orthorhombic MnAu₅ (No. 65) by r²SCAN => compression modulus 142 GPa
MgInBi2 (P4/mmm) by r²SCAN+rVV10 => CIELAB lightness 87, a* value 1, CIELAB b* 0.00, CIELAB chroma 1